compound, symmetry, method, result
quartz (SiO2), P3_121, Tersoff (force field), cell volume 123.6 Å³; number of formula units Z 3; volume per atom 13.74 Å³
Ba3Si, Cmcm, r2SCAN+rVV10, unit cell volume (16 atoms) 726.7 Å³; volume per atom 45.42 Å³
rock-salt KBr, -, SCAN, cell volume (8 atoms) 283.0 Å³; volume per atom 35.38 Å³
CoSbTe, Pmn2_1, r2SCAN meta-GGA, volume of the unit cell 125.5 Å³; number of atoms in the cell 6
RbNaRuO4, P2_1/m, r2SCAN meta-GGA, unit cell volume (Z = 2) 256.2 Å³
SrCa3Pb6Ga2, R3m, MS-PBEl, cell volume (hexagonal axes) 1091 Å³; number of atoms in the cell 36
ZrVGe2, Cmmm, r2SCAN meta-GGA, unit cell volume 801.6 Å³; number of formula units Z 12
B2NP, R3m, DFT (PBE), "unit cell volume (hexagonal axes, 12 atoms) 106.5 Å³"